Task: estimate the r²SCAN result for the (101) surface of Bi2TiO5 (space group Pnma) (ending in half a plane of O over O, Ti, half a plane of O and Bi).
Answer: out-of-plane displacement of outer oxygen atoms (positive away from the slab centre) -1.01 angstrom

Task: estimate the r²SCAN result for tetragonal K₃Cu₂MgF₉ (space group P4/mmm).
Answer: net spin moment 0.13 μB per atom

Task: estimate the r²SCAN result for a neutral As-on-P antisite (site 3 of 5) in TaNb7AsP7 (space group P2) (32-atom cell).
Answer: mean radial displacement of the defect's first coordination shell (positive outward) 0.042 angstrom and greatest distance moved by any host atom 0.046 angstrom

Task: estimate the r²SCAN result for orthorhombic La₂Zn₅Si (space group Cmcm).
Answer: width of the energy range where the principal components of Re ε differ in sign 0.00 eV and mean ε2 over 800–2500 nm (interband only, no Drude term) 34